At the r²SCAN level, lithium uranium plutonium sulfide (LiU2PuS4) (space group P2/m) shows a cell volume of 174.1 Å³ and a number of atoms in the cell of 8.